DFT results

1. Hf3O7 in C2/m: r²SCAN+rVV10 volume of the conventional unit cell 1864 Å³, number of formula units Z 16
2. Ac3ThBi4 in C2/m: r²SCAN volume of the conventional unit cell (Z = 2) 623.4 Å³
3. LaCu6Ag6 in Immm: r²SCAN volume of the conventional unit cell (26 atoms) 415.5 Å³
4. YSn2IF6 in R-3m: HSE06 volume of the conventional unit cell (hexagonal axes, Z = 3) 725.1 Å³, volume per atom 24.17 Å³
5. YCo3O6 in P21/c: r²SCAN volume of the conventional unit cell 765.6 Å³, number of atoms in the cell 80
6. ZnIn2 in I4/mcm: PBEsol volume of the conventional unit cell 259.3 Å³, number of formula units Z 4, volume per atom 21.61 Å³
7. ZrCuAl5 in P4/mmm: r²SCAN-L volume of the conventional unit cell 115.4 Å³, number of formula units Z 1
8. EuGe2-type calcium disilicide: LDA volume of the conventional unit cell 60.26 Å³, number of formula units Z 1, volume per atom 20.09 Å³
9. Y3Si5ON9 in Pbcm: r²SCANh volume of the conventional unit cell 851.8 Å³, number of formula units Z 4
10. potassium molybdate in Fd-3m: r²SCAN volume of the conventional unit cell (56 atoms) 979.1 Å³
11. CaBeSbH in P3m1: r²SCAN volume of the conventional unit cell 69.67 Å³, number of formula units Z 1
12. MgMnTe2 in Pna21: r²SCAN+rVV10 volume of the conventional unit cell 515.4 Å³, number of atoms in the cell 16
13. face-centered cubic iridium: revPBE volume of the conventional unit cell 58.57 Å³, number of atoms in the cell 4, volume per atom 14.64 Å³
14. CuAu2Sb in Pmmm: SevenNet-l3i5 (machine-learned potential) volume of the conventional unit cell (4 atoms) 85.35 Å³, volume per atom 21.34 Å³
15. InGa2AlSb4 in Amm2: LDA volume of the conventional unit cell 470.1 Å³, number of formula units Z 2
16. Cd3ZnSTe3 in Amm2: PET-OMat-S (machine-learned potential) volume of the conventional unit cell 511.5 Å³, number of atoms in the cell 16